- Sr<sub>2</sub>P<sub>2</sub>O<sub>7</sub>(110) surface in C2/m, 17.0 Å film: r2SCAN surface ionization energy 5.67 eV
- Sr2Ni(SeO3)3 in P-1, (010) surface, ending in O over SrSe, from the bulk band edges: HSE06 surface ionization energy 5.96 eV
- Hg<sub>2</sub>SeS(11-20) surface in P3m1: r²SCAN+rVV10 surface ionization energy 5.32 eV
- ZnInVF<sub>6</sub>(10-1) surface in C2, F termination above ZnInVF<sub>4</sub>, from the bulk band edges: HSE06 surface ionization energy 6.91 eV
- Ni<sub>2</sub>PtF<sub>8</sub>, (001) film, about 8 Å thick (on the ordered crystal's own axes), with Br for the outermost F: r2SCAN ionization energy 6.49 eV
- PoSbBr in P3m1, sheet, 1 layer: HSE06+D3(BJ) (remark: doubtful) surface ionization energy 6.74 eV
- C<sub>22</sub>H<sub>18</sub>CuN<sub>10</sub>O<sub>14</sub>S<sub>4</sub>(1-10) surface in P-1, O termination above half a plane of O<sub>2</sub>N<sub>2</sub>H<sub>2</sub>, H, C<sub>2</sub>O and N, from the bulk band edges: r²SCAN+rVV10 surface ionization energy 6.19 eV
- Ba<sub>2</sub>LaFe<sub>3</sub>O<sub>9</sub>(01-12) surface in P-3m1, half a plane of O termination above BaFeO, from the bulk band edges: HSE06 surface ionization energy 5.76 eV
- MgHg4Te5 in I-4m2, (001) surface, ending in half a plane of Hg over Te, Hg, Te and Mg, from the bulk band edges: HSE06 surface ionization energy 5.17 eV
- La<sub>2</sub>Zr<sub>2</sub>O<sub>7</sub>(010) surface in C2/m, La termination above 2 O, from the bulk band edges: HSE06 surface ionization energy 6.15 eV
- paraelectric BaAl<sub>2</sub>O<sub>4</sub>(0001) surface, Al termination above 3 O, from the bulk band edges: HSE06 surface ionization energy 7.08 eV
- Ca3Al3TaSi2O14 in P321, (10-10) surface, ending in O over Ca, from the bulk band edges: r2SCAN surface ionization energy 7.85 eV
- Be<sub>2</sub>PoTe(110) surface in I-42d: r²SCAN+rVV10 surface ionization energy 5.20 eV
- CsEuS<sub>2</sub>(11-20) surface in R-3m, 8.3 Å film: r2SCAN surface ionization energy 4.41 eV
- GaAl<sub>3</sub>N<sub>2</sub>P<sub>2</sub>(11-20) surface in P3m1, 8.7 Å film: r2SCAN surface ionization energy 5.28 eV
- In<sub>7</sub>GaO<sub>12</sub>(110) surface in C2/c, In termination above 3 O, from the bulk band edges: r2SCAN surface ionization energy 6.74 eV